First-principles data

Calculations on glassy As32Ge31Te37 with DFT-r2SCAN (remark: a learned potential made the glass) yield a static dielectric constant of 24.448.

Calculations on glassy H35C27B20N18 (2.820 g/cm3) with DFT-r2SCAN (remark: a learned potential made the glass) yield a static dielectric constant of 7.75.

Calculations on glassy SiO1.106N0.596 with DFT-r2SCAN (remark: a learned potential made the glass) yield a static dielectric constant of 5.48.

Calculations on glassy 28B2O3–48.5SiO2–23.5Y2O3 (mol%) with DFT-r2SCAN (remark: a learned potential made the glass) yield a static dielectric constant of 8.07.

Calculations on glassy 59SnO2–41ZnO (mol%) with DFT-r2SCAN (remark: a learned potential made the glass) yield a static dielectric constant of 14.862.

Calculations on glassy 49.7MgO–24.2Al2O3–26.1SiO2 (mol%) with DFT-r2SCAN (remark: a learned potential made the glass) yield a static dielectric constant of 7.696.

Calculations on amorphous In50Ga26Zn15Sn9 oxide with DFT-r2SCAN (remark: a learned potential made the glass) yield a static dielectric constant of 15.573.

With DFT-r2SCAN, we obtain for glassy 47.9ZrO2–22.7Al2O3–29.4HfO2 (mol%) (remark: a learned potential made the glass) a static dielectric constant of 17.267.

With DFT-r2SCAN, we obtain for glassy 75SiO2–25Y2O3 (mol%) (remark: a learned potential made the glass) a static dielectric constant of 9.67.

With DFT-r2SCAN, we obtain for amorphous Ga27Sb10Ge8Te55 (remark: a learned potential made the glass) a static dielectric constant of 21.464.

Calculations on amorphous Sn43Ga36Si21 oxide with DFT-r2SCAN (remark: a learned potential made the glass) yield a static dielectric constant of 11.099.

With DFT-r2SCAN, we obtain for glassy As9S50Se41 (remark: a learned potential made the glass) a static dielectric constant of 6.10.

Calculations on glassy As32Ge32Te36 with DFT-r2SCAN (remark: a learned potential made the glass) yield a static dielectric constant of 25.428.

Calculations on glassy Si43Se57 with DFT-r2SCAN (remark: a learned potential made the glass) yield a static dielectric constant of 6.524.

Calculations on glassy 67HfO2–33ZrO2 (mol%) with DFT-r2SCAN (remark: a learned potential made the glass) yield a static dielectric constant of 19.959.